At the r2SCAN meta-GGA level, a carbon-on-oxygen substitution (C_O) in NaPt₃O₄ [Pm3̄n] (1 in every 16 substituted) shows a substitution energy of 2.63 eV. At the HSE06+SOC level, LaAg₂BiO₂Se₂ [P4mm] shows a undoped Seebeck coefficient (600 K) of -477 μV/K and a undoped Seebeck coefficient (900 K) of -341 μV/K. At the r²SCAN+rVV10 level, NH₃BH₃ [Cmc2₁] shows a hole mass (along b) of 1.6 m_e, a hole mass (along c) of 2.3 m_e and a hole mass (along a) of 5.0 m_e. According to r²SCAN with HSE06 band edges, a native selenium interstitial (Seᵢ) in ZnBe₃Se₄ [P4̄3m] (remark: further charges may be stable) has a transition level above valence band (+2/0) of 0.53 eV, a transition level below conduction band (+2/0) of 3.03 eV, a transition level above valence band (0/-2) of 3.10 eV and a transition level below conduction band (0/-2) of 0.46 eV. According to r²SCAN+DMFT at 600 K with a fixed double counting, Sr₃NiPd₈ [P6̄m2] (double counting: fixed, bands: r2scan, kelvin: 600) has a magnetic ions' share of the states at the poorer edge of the gap by DMFT, taken as 0 if there is no gap or a wide band sets it of 0.00 %. At the r2SCAN meta-GGA level, ZnAl₂Se₂S₂ [C2] shows a mean electron effective mass of 0.31 electron masses. At the a dielectric-dependent hybrid+SOC level, the interface of β-Al₀.₂₅In₀.₂₅Ga₁.₅O₃ with β-Al₁.₅In₀.₂₅Ga₀.₂₅O₃, coherently strained to (010)-oriented β-Al₀.₂₅In₀.₂₅Ga₁.₅O₃ shows an electron barrier from the first layer into the second of 0.927 eV, a calculated first layer's gap of 4.94 eV and a calculated second layer's gap of 6.07 eV. According to r2SCAN meta-GGA, CoRu8 [I4/mmm] has a formation energy of 0.16 eV per atom. At the r²SCAN+rVV10 level, Au(SeH)Se [C2/m] shows a formation energy of -0.01 eV per atom. According to r²SCAN+SOC, p-type conduction in YAlWO₆ [P3̄1c] has a Seebeck coefficient at 300 K (doping 1e+18 per cm³) of 747 μV/K, a Seebeck coefficient at 300 K (doping 1e+19 per cm³) of 549 μV/K, a Seebeck coefficient at 300 K (doping 1e+20 per cm³) of 351 μV/K and a Seebeck coefficient at 300 K (doping 1e+21 per cm³) of 158 μV/K. According to DFT-LDA, Pb5GeSn4 [I-4m2] (at 4 GPa) (remark: without LO-TO splitting) has a highest zone-center phonon frequency of 202 cm⁻¹. At the r2SCAN meta-GGA level, LiTlNpS₃ [Cmcm] shows a nearest neighbours (Li–S) of 2.39 Å, a nearest neighbours (Np–S) of 2.70 Å and a nearest neighbours (Tl–S) of 3.17 Å. According to r2SCAN meta-GGA, Tl₂Pt(CN)₄ [P2₁/c] has a distance to the next valence band of 0.00 eV. At the r²SCAN+U+rVV10 level, K₂CuBr₂Cl₂ [Fmmm] shows an energy above hull of 18 meV/atom and a density of 2.97 g/cm³. At the HSE06 hybrid DFT level, Sn₂TeSe₆(201̄) [C2/m] (terminated by 3 Se, with Sn₂Te beneath, from the bulk band edges) shows a surface ionization energy of 5.74 eV. At the r2SCAN meta-GGA level, RhSi₂O(PO₄)₃ [P321] (remark: signs depend on the cell's orientation) shows a Pockels coefficient (r11) of 0.11 pm/V and a Pockels coefficient (r41) of -0.02 pm/V.